Calculated properties

At the HSE06 level, GdTa3O9(10-2) [P21/m, No. 11] (outermost layer 2 O, subsurface 2 O and O, from the bulk band edges) shows a surface electron affinity (EA) of 3.76 eV.

According to PET-OMAD-S (machine-learned potential), Nb2Ga [I4/mmm] has an enthalpy of formation of -0.17 eV atom⁻¹.

Measurements on Ba5Bi3 (P63/mcm) find a density of 6.31 g/cm³ (Mn5Si3 type, X-ray diffraction). At the r²SCAN+rVV10 level, Ba5Bi3 [P63/mcm, No. 193] shows a volumetric mass density of 6.18 g/cc, an energy above the convex hull of competing phases of -42 meV/atom and a cohesive energy per atom of 3.50 eV atom⁻¹.

At the r2SCAN level, YHf3Ir2 [Pmc21, No. 26] shows an average Bader charge of Y of 1.57 e, an average Bader charge of Hf of 1.44 e and an average Bader charge of Ir of -2.95 e.

According to PBEsol, ordered CdS0.25Se0.5Te0.25 [Amm2, No. 38] (remark: doubtful: the gap is so narrow that the bands may be crossed or inverted) has a calculated E_gap of 0.13 eV.

According to r2SCAN, K3Pu(PO4)2 [P21/m, No. 11] has a magnetic moment at the Pu site of 4.45 μB.

According to r²SCAN+rVV10, C4H10Cl2N6O4Zn [P21/c, No. 14] has an average Bader charge of Zn of 1.41 e, an average Bader charge of C of 2.04 e, an average Bader charge of O of -1.27 e, an average Bader charge of N of -1.32 e, an average Bader charge of H of 0.49 e and an average Bader charge of Cl of -0.73 e.

According to r2SCAN, KSc2F7 [Cmmm, No. 65] has a K 3p electron count per atom (filled states) of 6.0, a barycentre of the filled part of the K 3p band referenced to the valence band edge E_v of -9.30 eV, a Sc 3d electron count per atom (filled states) of 1.0, a barycentre of the filled part of the Sc 3d band referenced to the valence band edge E_v of -2.37 eV, a F 2p electron count per atom (filled states) of 5.6 and a barycentre of the filled part of the F 2p band referenced to the valence band edge E_v of -1.60 eV.

At the r2SCAN level, FrICl6 [R-3m, No. 166] shows a r2SCAN band gap before spin-orbit correction of 2.41 eV.

At the r2SCAN level, TiPd6Au2 [Fmmm, No. 69] shows a reflectance (λ = 450 nm) of 64 %, a reflectance (λ = 550 nm) of 63 %, a reflectance (λ = 633 nm) of 63 % and a reflectance (λ = 650 nm) of 63 %.

According to r2SCAN, K3Os2P3 [P21/m, No. 11] has a resistivity–mean free path product along the worst axis of 301 ×10⁻¹⁶ Ω m².

According to r²SCAN+rVV10, Ag16Cd7Ge8WTe8Se24 [P1] has a volumetric mass density of 5.91 g/cc, an energy above the convex hull of competing phases of 89 meV/atom and a cohesive energy per atom of 3.14 eV atom⁻¹.

According to r2SCAN, MgZnSc4Se8 [F-43m] (+1% biaxial strain in the (001) plane, other dimensions held) has a strain energy E_s of 1.979 meV/atom and an average in-plane stress (tensile positive) of 1.389 GPa.

According to r2SCAN, CoRh2Ge4 [C2/m] has an elastic stiffness constant C46 of -5.0 GPa.

According to r2SCAN, La3NiZn3 [Imm2] has an ε_2^inter(0.5 eV) of 92, an ε_2^inter(0.75 eV) of 60, an ε_2^inter(1 eV) of 46, an ε_2^inter(1.25 eV) of 35, an ε_2^inter(1.5 eV) of 25 and an ε_2^inter(2 eV) of 17.

According to r2SCAN, Na3YBr6 [P21/c, No. 14] has a volumetric mass density of 3.58 g/cc, an energy above the convex hull of competing phases of 11 meV/atom and a cohesive energy per atom of 3.47 eV atom⁻¹.

At the r2SCAN level, ScIrF6 [R-3, No. 148] shows an E above hull of 20 meV/atom, a cohesive energy per atom of 4.93 eV atom⁻¹, a volumetric mass density of 5.41 g/cc and a formation energy with SOC of -2.892 eV atom⁻¹.

At the r²SCAN+rVV10 level, InSn2Se3 [Immm, No. 71] shows an elastic stiffness constant C11 of 85.4 GPa, an elastic stiffness constant C12 of 20.7 GPa, an elastic stiffness constant C13 of 58.5 GPa, an elastic stiffness constant C22 of 139 GPa, an elastic stiffness constant C23 of 21.1 GPa and an elastic stiffness constant C33 of 86.7 GPa.

According to r2SCAN, LaNi5Ge2 [Immm, No. 71] has an average Bader charge of La of 1.49 e, an average Bader charge of Ni of -0.22 e and an average Bader charge of Ge of -0.20 e.

At the r²SCAN with HSE06 band edges level, a calcium interstitial in cubic perovskite CsCaF3 shows a FWHM at 300 K of the luminescence from hole capture by a centre of charge +1 of 0.71 eV.

At the isotropic Eliashberg theory in r²SCAN level, Sc3ZrN3 [C2/m] (spin-orbit: if heavy) shows an isotropic Eliashberg T_c (r2SCAN, SOC-corrected where applicable) of 0.2 K.

At the r2SCAN level, BaGe7P12(01-12) [R-3, No. 148] (remark: may be polar) shows a γ_surf of 0.74 J/m^2.

At the HSE06 + SOC level, p-type carriers in Y2P4O13 [C2221, No. 20] shows a S (600 K, doping 1e+18 cm⁻³) of 751 μV/K, a S (600 K, doping 1e+19 cm⁻³) of 553 μV/K, a S (600 K, doping 1e+20 cm⁻³) of 354 μV/K and a S (600 K, doping 1e+21 cm⁻³) of 154 μV/K.

According to r²SCAN+rVV10, K2PdSe2 [Immm, No. 71] has an E above hull of 0.0 meV/atom, a cohesive energy per atom of 3.39 eV atom⁻¹ and a volumetric mass density of 4.30 g/cc.